Computed values

When LaMg3N3 (P63/m) is calculated with r2SCAN, the unit cell volume is 220.4 Å³ and the number of atoms in the cell is 14. We ran PET-OMat-S+D3(BJ) (machine-learned potential) on MgZnSnO4 (Imma) and found that its unit-cell volume (28 atoms) is 327.3 Å³. When L12 PdCu3 (Pm-3m) is calculated with HSE12s, the volume of the conventional unit cell is 51.61 Å³ and the number of formula units Z is 1. We ran MACE-MPA-0 (machine-learned potential) on Zr4Co4AlIn (C2/m) and found that its cell volume V (20 atoms) is 333.1 Å³.